Simulation summary

Task: estimate the PET-MAD-S 1.6 (machine-learned potential) result for Ti2Ni (space group Fd-3m).
Answer: unit cell volume 1422 Å³ and number of atoms in the cell 96

Q: What does DFT-PBEsol give for HfNbN2 (space group P-3m1)?
A: The cell volume (Z = 2) is 89.20 Å³.

Q: What does DFT-PBEsol give for ordered GaAs0.75P0.25 (space group Cm)?
A: The volume of the conventional unit cell is 351.8 Å³ and the number of atoms in the cell is 16.

Task: estimate the DFT-PBEsol result for CoNiGeSi (space group Pmn2_1).
Answer: cell volume V 97.81 Å³ and number of formula units Z 2

Q: What does DFT (r2SCAN) give for VInO3 (space group R-3)?
A: The cell volume V (hexagonal axes, 30 atoms) is 342.7 Å³.

Task: estimate the MACE-MPA-0 (machine-learned potential) result for dimolybdenum nitride (space group R-3m).
Answer: volume of the unit cell (hexagonal axes, 9 atoms) 106.7 Å³ and volume per atom 11.86 Å³

Task: estimate the SG4 result for Nb3CoAl3Ge2 (space group P-62m).
Answer: volume of the unit cell 134.4 Å³ and number of atoms in the cell 9

Q: What does PET-OMat-S+D3(BJ) (machine-learned potential) give for In4Ga4S3Se5 (space group P3m1)?
A: The unit-cell volume is 411.7 Å³ and the number of formula units Z is 1.